Within r2SCAN meta-GGA, ordered W0.25Mo0.75Fe2 [P3m1, #156] is found to have a modulus of rigidity of 111 GPa, a modulus of elasticity in tension of 282 GPa, a Poisson's ratio of 0.27, a theoretical density of 9.78 g/cm³, an inverse volume compressibility of 207 GPa and a universal anisotropy index A^U of 0.02.

PZT 75/25 [Cm, #8] was studied in r2SCAN meta-GGA (remark: signs depend on the cell's orientation), where its NLO coefficient d11 equals -6.54 pm/V, its NLO coefficient d32 equals 5.66 pm/V, its NLO coefficient d31 equals 2.60 pm/V, its NLO coefficient d13 equals -2.57 pm/V, its NLO coefficient d12 equals 0.95 pm/V and its NLO coefficient d33 equals 0.43 pm/V.

Within HSE06 hybrid DFT, electrons in TmH3 [P-3c1] is found to have a max. power factor/τ (T = 300 K) of 2.6 ×10¹⁰ W/(m K² s), a max. power factor/τ (T = 600 K) of 7.2 ×10¹⁰ W/(m K² s) and a max. power factor/τ (T = 900 K) of 13 ×10¹⁰ W/(m K² s).

Pt and Si on each other's sites in Pt6Si5 [P21/m] (charge: 0) was studied in r2SCAN meta-GGA, where its antisite pair formation energy (nearby sites) equals 2.00 eV.